First-principles data

TbAl2Ge2 in P-3m1 / r2SCAN / energy given off on taking up solid Al: 0.00 eV per Al atom / mass that the first step takes up as Al: 0.0 %